Calculated properties

- orthorhombic Hg3AsBi (space group No. 67): AM05 (remark: doubtful: it relaxed to a cell whose proportions differ from the given one's by over 8%) volume of the unit cell (Z = 4) 517.5 Å³
- monoclinic CdLi6Ge3Te2Se4S4 (space group No. 5): DFT (r2SCAN) unit cell volume 954.4 Å³, number of formula units Z 2
- NbSF2 (space group P4/mmm): DFT (PBEsol) cell volume V (4 atoms) 76.78 Å³, volume per atom 19.19 Å³
- orthorhombic Ag2Cs4PAs (space group No. 38): DFT (PBEsol) unit cell volume (16 atoms) 547.8 Å³
- tetragonal intermetallic MgSc4Zr (space group No. 123): PET-MAD-S 1.6 (machine-learned potential) unit cell volume 146.6 Å³, number of formula units Z 1
- double perovskite TiLa2MgO6: DFT (PBEsol) unit-cell volume 241.4 Å³, number of atoms in the cell 20
- Mg5S4Se (space group I4/mmm): AM05 conventional cell volume 360.4 Å³, number of formula units Z 2, volume per atom 18.02 Å³
- BaSrCaReS6 (space group I-4): DFT (PBE) unit-cell volume (20 atoms) 491.5 Å³
- monoclinic indium gallium aluminum antimonide (In2GaAl3Sb6) (space group No. 8): PET-OMat-S (machine-learned potential) cell volume V 772.1 Å³, number of atoms in the cell 24, volume per atom 32.17 Å³
- monoclinic scandium gallium aluminum nitride (Sc2GaAl3N6) (space group No. 8): DFT (PBEsol) unit-cell volume (24 atoms) 228.8 Å³, volume per atom 9.534 Å³
- rutile SnO2: RPBE unit cell volume 79.62 Å³, number of formula units Z 2
- orthorhombic barium manganese nitride (BaMnN2) (space group No. 64): DFT (r2SCAN) unit-cell volume (Z = 8) 514.6 Å³, volume per atom 16.08 Å³
- trigonal calcium aluminum tin oxide (CaAl2SnO6) (space group No. 164): MACE-MPA-0+D3(BJ) (machine-learned potential) cell volume V 114.7 Å³, number of formula units Z 1
- orthorhombic intermetallic LiRu2Al3 (space group No. 65): r²SCAN+rVV10 unit cell volume 161.3 Å³, number of formula units Z 2
- rhombohedral potassium dysprosium telluride (KDyTe2) (space group No. 166): MACE-MPA-0 (machine-learned potential) cell volume (hexagonal axes, Z = 3) 434.2 Å³
- trigonal Al3NAs2 (space group No. 156): DFT (r2SCAN) unit cell volume (Z = 1) 110.0 Å³
- tetragonal HgLaSbO (space group No. 129): DFT-LDA volume of the unit cell (8 atoms) 175.2 Å³
- rhombohedral silver bismuth telluride (Ag8BiTe6) (space group No. 148): r²SCAN+rVV10 unit cell volume (hexagonal axes) 1152 Å³, number of atoms in the cell 45
- orthorhombic K4IBrCl2F4 (space group No. 38): r²SCAN0 cell volume V (Z = 2) 577.8 Å³
- TiMn2Co4Sb3 (space group P42/nmc): DFT (r2SCAN) unit cell volume (Z = 2) 306.4 Å³
- orthorhombic Rb2TeSe2 (space group No. 36): r²SCAN+rVV10 unit cell volume 689.8 Å³, number of atoms in the cell 20, volume per atom 34.49 Å³
- tetragonal intermetallic Ta3W5 (space group No. 119): DFT (r2SCAN) unit-cell volume 264.4 Å³, number of atoms in the cell 16, volume per atom 16.53 Å³
- triclinic EuBa2I4Br2 (space group No. 2): DFT (PBE) cell volume V (Z = 1) 485.7 Å³
- InS (space group R3m): rev-vdW-DF2 cell volume V (hexagonal axes, 12 atoms) 318.9 Å³
- Sn4Ge3C (space group P-43m): DFT (PBE) cell volume V (Z = 1) 210.0 Å³
- tetragonal Zn3SSe2 (space group No. 119): hybrid DFT (HSE06) unit cell volume (Z = 2) 264.6 Å³
- corundum-type Ga2O3: r²SCAN+rVV10 volume of the unit cell (hexagonal axes, Z = 6) 287.4 Å³, volume per atom 9.580 Å³
- monoclinic Cr3Rb3Te5S (space group No. 8): hybrid DFT (HSE06) cell volume 708.9 Å³, number of formula units Z 2
- rhombohedral Zn3Mg2S4Se (space group No. 160): DFT (PBE) cell volume V (hexagonal axes) 659.7 Å³, number of atoms in the cell 30, volume per atom 21.99 Å³
- tetragonal strontium zinc hydride (SrZnH4) (space group No. 123): DFT (PBE) conventional cell volume (Z = 1) 70.14 Å³
- Heusler Pd2HfAl (space group Fm-3m): HSE06+D3 unit cell volume 250.1 Å³, number of atoms in the cell 16, volume per atom 15.63 Å³
- CuNbF8 (space group P-1): r²SCAN+rVV10 unit cell volume (Z = 1) 128.1 Å³